Computed values

LaFeNi2 (P63/mmc)
functional: DFT (r2SCAN)
ΔHf: -0.17 eV per atom

La6Au5Ge (Immm)
functional: DFT (r2SCAN)
ΔHf: -0.84 eV per atom